* Sb4Se3 (No. 166): r2SCAN+rVV10 volume of the conventional unit cell (hexagonal axes) 597.0 Å³, number of atoms in the cell 21